Q: What does r2SCAN+SOC give for TlCdBiCl6 (P312, No. 149)?
A: The unit cell volume (9 atoms) is 289.9 Å³.